r²SCAN+rVV10 predicts that InCuAg2 (P4/mmm, tetragonal) has a volume of the conventional unit cell of 66.66 Å³, a number of formula units Z of 1 and a volume per atom of 16.67 Å³. HSEsol predicts that AlAgGeSe4 (I-4, tetragonal) has a volume of the conventional unit cell of 341.8 Å³ and a number of atoms in the cell of 14. r2SCAN predicts that Ag6Au2Fe (C2/m, monoclinic) has a volume of the conventional unit cell (18 atoms) of 305.2 Å³ and a volume per atom of 16.96 Å³. PBEsol gives ordered Ba2.5Sr0.5LaZn4 (I4/mmm, tetragonal) a volume of the conventional unit cell of 941.4 Å³ and a number of atoms in the cell of 32. PBEsol predicts that NaCl-type ZnTe has a volume of the conventional unit cell of 181.4 Å³ and a number of atoms in the cell of 8. LDA predicts that Cs3BO3 (P6_3/m, hexagonal) has a volume of the conventional unit cell of 374.9 Å³ and a number of atoms in the cell of 14. r2SCAN predicts that RuGaSr2O6 (C2/m, monoclinic) has a volume of the conventional unit cell (20 atoms) of 237.4 Å³ and a volume per atom of 11.87 Å³. PBE predicts that AlLu3O (Pm-3m, cubic) has a volume of the conventional unit cell of 97.90 Å³ and a number of formula units Z of 1. GFN1-xTB (tight binding) gives Al2Ga2NAs3 (P-4m2, tetragonal) a volume of the conventional unit cell (Z = 1) of 158.0 Å³. r²SCAN+rVV10 gives ordered AlSb0.75As0.25 (P-43m, cubic) a volume of the conventional unit cell of 219.8 Å³, a number of atoms in the cell of 8 and a volume per atom of 27.48 Å³. SevenNet-0+D3(BJ) (machine-learned potential) gives TiCl4 (P2/c, monoclinic) a volume of the conventional unit cell (Z = 2) of 242.7 Å³. HSE06+D3 gives Hg6As3PCl4 (P1, triclinic) a volume of the conventional unit cell (14 atoms) of 408.9 Å³. r²SCAN+U predicts that Bi2CuVO7 (P-1) has a volume of the conventional unit cell (Z = 2) of 300.3 Å³. r²SCAN+rVV10 gives Zn2Li3SbO6 (C2/m, monoclinic) a volume of the conventional unit cell (Z = 2) of 227.8 Å³. r2SCAN predicts that LaSeO3F (P2_1/m, monoclinic) has a volume of the conventional unit cell (12 atoms) of 233.9 Å³. MACE-MPA-0 (machine-learned potential) predicts that RbS3Br (R3m, rhombohedral) has a volume of the conventional unit cell (hexagonal axes) of 526.4 Å³, a number of atoms in the cell of 15 and a volume per atom of 35.10 Å³. r2SCAN predicts that Cd5ZnS2Te4 (P3m1) has a volume of the conventional unit cell of 365.1 Å³, a number of formula units Z of 1 and a volume per atom of 30.43 Å³. r2SCAN gives Ta2CN (P3m1, trigonal) a volume of the conventional unit cell of 53.90 Å³, a number of atoms in the cell of 4 and a volume per atom of 13.47 Å³. vdW-DF3-opt1 predicts that AuAsF6 (Fm-3m, cubic) has a volume of the conventional unit cell of 580.6 Å³ and a number of formula units Z of 4. r2SCAN predicts that SnAl3In2Ba5 (P-6m2, hexagonal) has a volume of the conventional unit cell (Z = 1) of 372.7 Å³. MACE-MPA-0 (machine-learned potential) predicts that Nb2Hf3C3N2 (I4/mmm, tetragonal) has a volume of the conventional unit cell (20 atoms) of 233.6 Å³ and a volume per atom of 11.68 Å³. r²SCAN+U+rVV10 gives MnVO4 (C2/m) a volume of the conventional unit cell (Z = 4) of 283.0 Å³. PBE gives ordered InAs0.5Sb0.5 (P3m1, trigonal) a volume of the conventional unit cell of 130.8 Å³ and a number of atoms in the cell of 4. r2SCAN gives GaCo4Mn2 (R-3m, rhombohedral) a volume of the conventional unit cell (hexagonal axes, Z = 6) of 483.8 Å³. r2SCAN gives ZnCu4Zr5 (P4/mmm, tetragonal) a volume of the conventional unit cell of 175.4 Å³, a number of formula units Z of 1 and a volume per atom of 17.54 Å³. r²SCAN+rVV10 gives Zn2SnSiP4 (I-4) a volume of the conventional unit cell of 328.1 Å³, a number of atoms in the cell of 16 and a volume per atom of 20.51 Å³. PBEsol predicts that V2Ta2Si4AsP3 (I4mm, tetragonal) has a volume of the conventional unit cell of 339.8 Å³ and a number of formula units Z of 2. r²SCAN+rVV10 predicts that RbICl2 (Pa-3, cubic) has a volume of the conventional unit cell (Z = 4) of 545.8 Å³ and a volume per atom of 34.11 Å³. PET-OMat-S (machine-learned potential) predicts that Cu2AgI4 (I-4, tetragonal) has a volume of the conventional unit cell of 464.5 Å³ and a number of formula units Z of 2. MACE-MPA-0 (machine-learned potential) predicts that CoCu3 (P4/mmm) has a volume of the conventional unit cell of 46.97 Å³ and a number of atoms in the cell of 4. r2SCAN predicts that SnPt2Ba2SbGe4 (Amm2, orthorhombic) has a volume of the conventional unit cell of 472.1 Å³ and a number of atoms in the cell of 20. WC predicts that HfRe2 (P63/mmc) has a volume of the conventional unit cell (Z = 4) of 204.0 Å³.